Simulation summary

Q: What does r2SCAN meta-GGA give for tetragonal BaMgCuSn2 (I-4m2)?
A: The C11 is 86.5 GPa, the C12 is 26.6 GPa, the C13 is 31.6 GPa, the C33 is 83.4 GPa, the C44 is 30.8 GPa and the C66 is 26.8 GPa.

Task: estimate the r2SCAN meta-GGA result for LaNiZn2Ga (Imm2).
Answer: C11 129 GPa, C12 45.3 GPa, C13 85.3 GPa, C22 134 GPa, C23 74.8 GPa and C33 107 GPa

Task: estimate the r²SCAN+U result for tetragonal LiUF5 (I4_1/a).
Answer: C11 124 GPa, C12 63.8 GPa, C13 59.3 GPa, C33 124 GPa, C44 53.5 GPa and C66 57.7 GPa

Task: estimate the r2SCAN meta-GGA result for monoclinic Ni2Zn2Ga (C2/m).
Answer: C11 246 GPa, C12 145 GPa, C13 81.9 GPa, C22 250 GPa, C23 79.8 GPa and C33 252 GPa

Q: What does r2SCAN meta-GGA give for triclinic Y4Al4O11 (P1)?
A: The C45 is 9.5 GPa, the C46 is 0.3 GPa and the C56 is 2.3 GPa.

Q: What does r2SCAN meta-GGA give for cubic TiPdCuGa (F-43m)?
A: The C11 is 167 GPa, the C12 is 160 GPa and the C44 is 87.9 GPa.

Task: estimate the r²SCAN and HSE06 result for orthorhombic NaNpO2(CO3) (Pmn2_1).
Answer: C11 199 GPa, C12 55.5 GPa, C13 8.5 GPa, C22 130 GPa, C23 20.4 GPa and C33 27.2 GPa

Q: What does r2SCAN meta-GGA give for rhombohedral SrLa2Zn9 (R-3m)?
A: The C11 is 77.4 GPa, the C12 is 55.1 GPa, the C13 is 46.4 GPa, the C33 is 106 GPa, the C44 is 30.6 GPa and the C14 is -6.5 GPa.

Task: estimate the r2SCAN meta-GGA result for monoclinic Ca4MgIr (C2/c) (remark: elastically unstable).
Answer: C46 4.1 GPa

Task: estimate the r2SCAN meta-GGA result for Mg15Cu (P-6m2).
Answer: C11 71.3 GPa, C12 31.2 GPa, C13 24.4 GPa, C33 77.5 GPa and C44 25.2 GPa

Task: estimate the r2SCAN meta-GGA result for monoclinic K3NaRu2O8 (C2/c).
Answer: C44 15.0 GPa, C55 14.0 GPa, C66 19.0 GPa, C15 -1.5 GPa, C25 -5.3 GPa and C35 -8.3 GPa

Task: estimate the r2SCAN meta-GGA result for monoclinic Ca3Au2Si4 (C2/m).
Answer: C11 104 GPa, C12 59.4 GPa, C13 49.3 GPa, C22 143 GPa, C23 66.0 GPa and C33 121 GPa

Task: estimate the r2SCAN meta-GGA result for trigonal Ta3V8In (P3m1).
Answer: C11 271 GPa, C12 142 GPa, C13 146 GPa, C33 256 GPa, C44 51.8 GPa and C14 -1.3 GPa

Task: estimate the r2SCAN meta-GGA result for orthorhombic NbWMo (Fmm2).
Answer: C44 141 GPa, C55 96.8 GPa and C66 81.1 GPa

Q: What does r²SCAN+rVV10 give for monoclinic C3H4KN7O (P2_1)?
A: The C11 is 22.1 GPa, the C12 is 13.9 GPa, the C13 is 19.1 GPa, the C22 is 38.1 GPa, the C23 is 21.4 GPa and the C33 is 87.5 GPa.

Task: estimate the r²SCAN+rVV10 result for tetragonal In3AlSb4 (I-42m).
Answer: C11 70.9 GPa, C12 37.8 GPa, C13 37.9 GPa, C33 70.7 GPa, C44 32.3 GPa and C66 32.3 GPa